First-principles data

C8H10CuN8O6 (P-1, no. 2) by r²SCAN+rVV10 shifted to the HSE06 gap => direct absorption edge (α = 1 μm⁻¹) 3.49 eV, calculated blueshift of the absorption onset from the bandgap 0.21 eV, direct absorption edge (α = 10 μm⁻¹) 4.30 eV, direct absorption coefficient at 589 nm 0.00 per μm, η_max of an ideal 0.5 μm thick solar cell (direct transitions only) 1.0 %
PbSb2O6-type manganese antimonate by r²SCAN+U shifted to the HSE06 gap => direct absorption edge (α = 1 μm⁻¹) 3.92 eV, calculated blueshift of the absorption onset from the bandgap 0.93 eV, direct absorption edge (α = 10 μm⁻¹) 4.75 eV, direct absorption coefficient at 589 nm 0.00 per μm, η_max of an ideal 0.5 μm thick solar cell (direct transitions only) 1.1 %
Ni3Cs4F10 (Cmce, no. 64) by r²SCAN+U shifted to the HSE06 gap => direct absorption edge (α = 1 μm⁻¹) 6.26 eV, calculated blueshift of the absorption onset from the bandgap 0.04 eV, direct absorption edge (α = 10 μm⁻¹) 7.03 eV, direct absorption coefficient at 589 nm 0.00 per μm, η_max of an ideal 0.5 μm thick solar cell (direct transitions only) 0.0 %
C7H18N2 (Cmc21) by r²SCAN+rVV10 shifted to the HSE06 gap => direct absorption edge (α = 1 μm⁻¹) 6.46 eV, calculated blueshift of the absorption onset from the bandgap 0.33 eV, direct absorption edge (α = 10 μm⁻¹) 7.46 eV, direct absorption coefficient at 589 nm 0.00 per μm, η_max of an ideal 0.5 μm thick solar cell (direct transitions only) 0.0 %